Simulation summary

Task: estimate the r²SCAN result for LuO9P3 (Cc).
Answer: ε(0) 6

Q: What does r²SCAN give for Zr2W4Zn3C3 (C2/c)?
A: The D(E<sub>F</sub>) with spin-orbit interaction is 0.38 per eV per atom and the cohesive energy including spin-orbit coupling is 6.02 eV/atom.

Q: What does r2SCAN with HSE06 band edges give for C replacing N (C<sub>N</sub>) in alpha-Si<sub>3</sub>N<sub>4</sub> (2a site (0, 0, 0.29), most favorable growth conditions for the defect)?
A: The defect formation energy at the valence band maximum (q = +1) is 0.33 eV, the defect formation energy at the valence band maximum (q = 0) is 1.61 eV and the defect formation energy at the valence band maximum (q = -1) is 4.33 eV.

Q: What does r2SCAN+rVV10 give for GaSb(100) with a CdZnTe<sub>2</sub>(001) [zincblende (100)] overlayer, coincidence cell 2?
A: The closest approach of atoms across the junction is 2.58 Å.

Task: estimate the r²SCAN result for Al<sub>4</sub>CdZn<sub>3</sub>As<sub>4</sub>O<sub>4</sub> (No. 1).
Answer: hole effective mass (harmonic mean over directions) 0.661 mₑ, maximum zone-centre phonon frequency ω<sub>max</sub> of the modelled cell 664.5 cm⁻¹ and mixing energy relative to ZnAlAsO and CdAlAsO in the Pca21 structure -1.151 meV/atom

Task: estimate the r²SCAN result for ordered Hf<sub>0.5</sub>Ti<sub>0.5</sub>Ga (No. 109).
Answer: number of electrons in occupied 5d states per Hf atom 3.1, band center ε_5d − E<sub>F</sub> of occupied Hf states -1.92 eV, number of electrons in occupied 3d states per Ti atom 2.8, band center ε_3d − E<sub>F</sub> of occupied Ti states -1.17 eV, number of electrons in occupied 4s states per Ga atom 1.0 and band center ε_4s − E<sub>F</sub> of occupied Ga states -6.83 eV

Task: estimate the r²SCAN result for Au4Ga (Cmmm).
Answer: reflectance (λ = 450 nm) 60 %, reflectance (λ = 550 nm) 78 %, reflectance (λ = 633 nm) 83 % and reflectance (λ = 650 nm) 84 %

Q: What does r²SCAN give for AlPt<sub>4</sub>Sr<sub>2</sub>Si<sub>3</sub> (No. 115)?
A: The modulus of rigidity (G) is 37.0 GPa, the modulus of elasticity in tension is 101 GPa, the Poisson's ratio σ is 0.36, the mass density is 9.53 g/cm^3, the hydrostatic bulk modulus is 122 GPa and the A<sub>U</sub> is 1.9.

Task: estimate the r2SCAN-L result for Sc<sub>2</sub>C (No. 164).
Answer: density of states within about 0.4 eV of the Fermi energy 0.798 states/eV per atom

Q: What does r²SCAN give for La3RhIn2Al3 (P-62m)?
A: The C11 is 91.4 GPa, the C12 is 48.9 GPa, the C13 is 49.3 GPa, the C33 is 120 GPa and the C44 is 58.5 GPa.

Q: What does r²SCAN give for AgYbCaSi<sub>3</sub> (No. 69)?
A: The reflectance (λ = 450 nm) is 46 %, the reflectance (λ = 550 nm) is 42 %, the reflectance (λ = 633 nm) is 40 % and the reflectance (λ = 650 nm) is 40 %.

Task: estimate the HSE result for PuICl (No. 156).
Answer: calculated energy gap 0.5 eV

Q: What does TASK give for Ga<sub>2</sub>ZnO<sub>4</sub> spinel ((001)-plane biaxial strain: +1.5%)?
A: The calculated energy gap is 4.2 eV.

Task: estimate the r²SCAN result for Au<sub>4</sub>AgCa<sub>2</sub>Si<sub>3</sub> (No. 115).
Answer: electric field gradient V<sub>zz</sub> at Ca 0.78 ×10²¹ V/m², asymmetry parameter of the electric field gradient at Ca 0.27, Ca quadrupolar coupling magnitude 0.765 MHz, highest NQR transition frequency for Ca 0.163 MHz, electric field gradient V<sub>zz</sub> at Ag 5.94 ×10²¹ V/m² and asymmetry parameter of the electric field gradient at Ag 0.00

Q: What does r²SCAN give for ordered Zr<sub>0.5</sub>Ti<sub>0.5</sub>Ni (No. 38)?
A: The avg. Bader vol. (Zr) is 14.0 Å^3, the avg. Bader vol. (Ti) is 11.0 Å^3 and the avg. Bader vol. (Ni) is 17.7 Å^3.

Task: estimate the r2SCAN+rVV10 result for TcNaCsCl<sub>6</sub> (No. 163).
Answer: energy offset ΔE to the next same-spin valence band 0.00 eV